Calculated properties

r2SCAN run on Sr₅Mg₄In (#123) finished: field gradient Vzz (In) = -4.73 ×10²¹ V/m², field gradient's asymmetry (In) = 0.00, quadrupole coupling size (In) = 88.2 MHz, highest NQR line (In) = 14.7 MHz
r²SCAN+rVV10 run on C13H14Cl2CoN2 (P21/m) finished: field gradient Vzz (N) = -5.80 ×10²¹ V/m², field gradient's asymmetry (N) = 0.06, quadrupole coupling size (N) = 2.87 MHz, highest NQR line (N) = 2.19 MHz, field gradient Vzz (Co) = -6.29 ×10²¹ V/m², field gradient's asymmetry (Co) = 0.69
r2SCAN run on MnFe₃P₄ (#6) finished: field gradient Vzz (Mn) = 3.40 ×10²¹ V/m², field gradient's asymmetry (Mn) = 0.74, quadrupole coupling size (Mn) = 27.1 MHz, highest NQR line (Mn) = 7.50 MHz
r2SCAN run on LiBa₃TaO₆ (#167) finished: field gradient Vzz (Li) = -0.10 ×10²¹ V/m², field gradient's asymmetry (Li) = 0.00, quadrupole coupling size (Li) = 0.096 MHz, highest NQR line (Li) = 0.048 MHz, field gradient Vzz (Ba) = 11.0 ×10²¹ V/m², field gradient's asymmetry (Ba) = 0.88
r²SCAN+U run on LiV₄OF₁₁ (#1) finished: field gradient Vzz (Li) = 0.063 ×10²¹ V/m², field gradient's asymmetry (Li) = 0.83, quadrupole coupling size (Li) = 0.061 MHz, highest NQR line (Li) = 0.034 MHz, field gradient Vzz (O) = 1.44 ×10²¹ V/m², field gradient's asymmetry (O) = 0.57
r2SCAN run on trigonal strontium digermanide finished: field gradient Vzz (Sr) = 1.94 ×10²¹ V/m², field gradient's asymmetry (Sr) = 0.00, quadrupole coupling size (Sr) = 14.3 MHz, highest NQR line (Sr) = 2.39 MHz, field gradient Vzz (Ge) = -6.81 ×10²¹ V/m², field gradient's asymmetry (Ge) = 0.00
r2SCAN run on La₃Nb₂N₅Se₂ (#139) finished: field gradient Vzz (Nb) = 14.5 ×10²¹ V/m², field gradient's asymmetry (Nb) = 0.00, quadrupole coupling size (Nb) = 112 MHz, highest NQR line (Nb) = 18.7 MHz, field gradient Vzz (Se) = 6.39 ×10²¹ V/m², field gradient's asymmetry (Se) = 0.00
r2SCAN run on K2CdSn (Cmcm) finished: field gradient Vzz (K) = -1.03 ×10²¹ V/m², field gradient's asymmetry (K) = 0.59, quadrupole coupling size (K) = 1.50 MHz, highest NQR line (K) = 0.794 MHz, field gradient Vzz (Cd) = -24.3 ×10²¹ V/m², field gradient's asymmetry (Cd) = 0.18
r2SCAN run on Pb₆CdTeO₁₀ (#20) finished: field gradient Vzz (Cd) = -9.99 ×10²¹ V/m², field gradient's asymmetry (Cd) = 0.55, field gradient Vzz (Te) = -5.06 ×10²¹ V/m², field gradient's asymmetry (Te) = 0.01
r²SCAN+rVV10 run on InAlS₃ (#11) finished: field gradient Vzz (In) = 16.2 ×10²¹ V/m², field gradient's asymmetry (In) = 0.74, quadrupole coupling size (In) = 303 MHz, highest NQR line (In) = 48.1 MHz, field gradient Vzz (Al) = -0.35 ×10²¹ V/m², field gradient's asymmetry (Al) = 0.07
r2SCAN run on NdGa₂Al₂ (#139) finished: field gradient Vzz (Ga) = 2.45 ×10²¹ V/m², field gradient's asymmetry (Ga) = 0.00, quadrupole coupling size (Ga) = 10.1 MHz, highest NQR line (Ga) = 5.06 MHz, field gradient Vzz (Al) = -1.00 ×10²¹ V/m², field gradient's asymmetry (Al) = 0.00
r2SCAN run on ScMgB (#164) finished: field gradient Vzz (Sc) = 1.15 ×10²¹ V/m², field gradient's asymmetry (Sc) = 0.00, quadrupole coupling size (Sc) = 6.10 MHz, highest NQR line (Sc) = 1.31 MHz, field gradient Vzz (Mg) = -0.74 ×10²¹ V/m², field gradient's asymmetry (Mg) = 0.00